DFT results

According to r2SCAN with spin–orbit coupling, p-type conduction in AgIn5Se8 (P-42m) (remark: The undoped crystal's own electrons and holes change the coefficient by 10 μV/K or more up to 10¹⁸ per cm³ at 600 K and up to 10¹⁹ at 900 K, and the second set's often at heavier doping and lower temperature too. Those values, of which some even have their sign reversed, hang on the gap, and on giving electrons and holes the same relaxation time. r2SCAN usually makes a gap too narrow. HSE06 gives these bands a gap of 1.18 eV) has a Seebeck coefficient at 600 K and a carrier concentration of 1e+18 cm⁻³ of 661 μV/K, a Seebeck coefficient at 600 K and a carrier concentration of 1e+19 cm⁻³ of 538 μV/K, a Seebeck coefficient at 600 K and a carrier concentration of 1e+20 cm⁻³ of 340 μV/K and a Seebeck coefficient at 600 K and a carrier concentration of 1e+21 cm⁻³ of 138 μV/K. At the r2SCAN with spin–orbit coupling level, holes in RbSH (P21/m) shows a Seebeck coefficient at 600 K and a carrier concentration of 1e+18 cm⁻³ of 722 μV/K, a Seebeck coefficient at 600 K and a carrier concentration of 1e+19 cm⁻³ of 524 μV/K, a Seebeck coefficient at 600 K and a carrier concentration of 1e+20 cm⁻³ of 330 μV/K and a Seebeck coefficient at 600 K and a carrier concentration of 1e+21 cm⁻³ of 161 μV/K. At the r2SCAN with spin–orbit coupling level, electrons as charge carriers in Sn2TeS6 (P-31m) (remark: The undoped crystal's own electrons and holes change the coefficient by 10 μV/K or more up to 10¹⁸ per cm³ at 900 K, and the second set's often at heavier doping and lower temperature too. Those values hang on the gap, and on giving electrons and holes the same relaxation time. r2SCAN usually makes a gap too narrow. HSE06 gives these bands a gap of 1.36 eV) shows a Seebeck coefficient at 600 K and a carrier concentration of 1e+18 cm⁻³ of -670 μV/K, a Seebeck coefficient at 600 K and a carrier concentration of 1e+19 cm⁻³ of -473 μV/K, a Seebeck coefficient at 600 K and a carrier concentration of 1e+20 cm⁻³ of -280 μV/K and a Seebeck coefficient at 600 K and a carrier concentration of 1e+21 cm⁻³ of -116 μV/K. At the r2SCAN with spin–orbit coupling level, p-type conduction in Ba4Mg(CN2)4F2 (P2_1/c) shows a Seebeck coefficient at 600 K and a carrier concentration of 1e+18 cm⁻³ of 700 μV/K, a Seebeck coefficient at 600 K and a carrier concentration of 1e+19 cm⁻³ of 502 μV/K, a Seebeck coefficient at 600 K and a carrier concentration of 1e+20 cm⁻³ of 305 μV/K and a Seebeck coefficient at 600 K and a carrier concentration of 1e+21 cm⁻³ of 118 μV/K. According to r2SCAN with spin–orbit coupling, electrons as charge carriers in BaGa2Sb2O7 (R32) has a Seebeck coefficient at 600 K and a carrier concentration of 1e+18 cm⁻³ of -672 μV/K, a Seebeck coefficient at 600 K and a carrier concentration of 1e+19 cm⁻³ of -473 μV/K, a Seebeck coefficient at 600 K and a carrier concentration of 1e+20 cm⁻³ of -275 μV/K and a Seebeck coefficient at 600 K and a carrier concentration of 1e+21 cm⁻³ of -85 μV/K. At the r2SCAN with spin–orbit coupling level, electrons in MgPdF6 (P-31c) shows a Seebeck coefficient at 600 K and a carrier concentration of 1e+18 cm⁻³ of -840 μV/K, a Seebeck coefficient at 600 K and a carrier concentration of 1e+19 cm⁻³ of -642 μV/K, a Seebeck coefficient at 600 K and a carrier concentration of 1e+20 cm⁻³ of -444 μV/K and a Seebeck coefficient at 600 K and a carrier concentration of 1e+21 cm⁻³ of -247 μV/K. At the r2SCAN with spin–orbit coupling level, holes in Zn2Sn2As3N (C2) (remark: The undoped crystal's own electrons and holes change the coefficient by 10 μV/K or more up to 10¹⁹ per cm³ at 300 K, up to 10²⁰ at 600 K and up to 10²⁰ at 900 K, and the second set's often at heavier doping and lower temperature too. Those values, of which some even have their sign reversed, hang on the gap, and on giving electrons and holes the same relaxation time. r2SCAN usually makes a gap too narrow. HSE06 gives these bands a gap of 0.27 eV) shows a Seebeck coefficient at 600 K and a carrier concentration of 1e+18 cm⁻³ of -33 μV/K, a Seebeck coefficient at 600 K and a carrier concentration of 1e+19 cm⁻³ of 74 μV/K, a Seebeck coefficient at 600 K and a carrier concentration of 1e+20 cm⁻³ of 187 μV/K and a Seebeck coefficient at 600 K and a carrier concentration of 1e+21 cm⁻³ of 98 μV/K. At the r2SCAN with spin–orbit coupling level, electrons as charge carriers in BaAgInF6 (P312) shows a Seebeck coefficient at 600 K and a carrier concentration of 1e+18 cm⁻³ of -515 μV/K, a Seebeck coefficient at 600 K and a carrier concentration of 1e+19 cm⁻³ of -319 μV/K and a Seebeck coefficient at 600 K and a carrier concentration of 1e+20 cm⁻³ of -140 μV/K. According to HSE06 with spin–orbit coupling, electrons as charge carriers in Hg2ZnS3 (Cmc2_1) has a Seebeck coefficient at 600 K and a carrier concentration of 1e+18 cm⁻³ of -317 μV/K, a Seebeck coefficient at 600 K and a carrier concentration of 1e+19 cm⁻³ of -141 μV/K and a Seebeck coefficient at 600 K and a carrier concentration of 1e+20 cm⁻³ of -44 μV/K. According to r2SCAN with spin–orbit coupling, p-type conduction in Fe(C4H4N8)(SCN)2·2H2O (P-1) (remark: The undoped crystal's own electrons and holes change the coefficient by 10 μV/K or more up to 10¹⁹ per cm³ at 600 K and up to 10²⁰ at 900 K, and the second set's often at heavier doping and lower temperature too. Those values hang on the gap, and on giving electrons and holes the same relaxation time. r2SCAN usually makes a gap too narrow; The holes are so heavy that they may hop rather than move in bands, which the calculation assumes) has a Seebeck coefficient at 600 K and a carrier concentration of 1e+18 cm⁻³ of 110 μV/K, a Seebeck coefficient at 600 K and a carrier concentration of 1e+19 cm⁻³ of 490 μV/K, a Seebeck coefficient at 600 K and a carrier concentration of 1e+20 cm⁻³ of 371 μV/K and a Seebeck coefficient at 600 K and a carrier concentration of 1e+21 cm⁻³ of 167 μV/K. At the r2SCAN with spin–orbit coupling level, electrons as charge carriers in TlAgS (Pnma) (remark: The undoped crystal's own electrons and holes change the coefficient by 10 μV/K or more up to 10¹⁸ per cm³ at 600 K and up to 10¹⁹ at 900 K, and the second set's often at heavier doping and lower temperature too. Those values hang on the gap, and on giving electrons and holes the same relaxation time. r2SCAN usually makes a gap too narrow. HSE06 gives these bands a gap of 0.98 eV) shows a Seebeck coefficient at 600 K and a carrier concentration of 1e+18 cm⁻³ of -450 μV/K, a Seebeck coefficient at 600 K and a carrier concentration of 1e+19 cm⁻³ of -290 μV/K and a Seebeck coefficient at 600 K and a carrier concentration of 1e+20 cm⁻³ of -114 μV/K. At the HSE06 with spin–orbit coupling level, electrons in LiLaO2 (P21/c) shows a Seebeck coefficient at 600 K and a carrier concentration of 1e+18 cm⁻³ of -692 μV/K, a Seebeck coefficient at 600 K and a carrier concentration of 1e+19 cm⁻³ of -494 μV/K, a Seebeck coefficient at 600 K and a carrier concentration of 1e+20 cm⁻³ of -300 μV/K and a Seebeck coefficient at 600 K and a carrier concentration of 1e+21 cm⁻³ of -129 μV/K.